Calculated properties

Task: estimate the r2SCAN result for tetragonal Ge4 La2 Mn1 Zn3 (space group P-4m2).
Answer: states at the Fermi level 0.38 per eV per atom

Task: estimate the r2SCAN result for trigonal La1 Pt2 Sc1 Zn2 (space group P-3m1).
Answer: field gradient Vzz (La) -6.96 ×10²¹ V/m², field gradient's asymmetry (La) 0.00, quadrupole coupling size (La) 34.7 MHz, highest NQR line (La) 7.43 MHz, field gradient Vzz (Sc) 1.59 ×10²¹ V/m² and field gradient's asymmetry (Sc) 0.00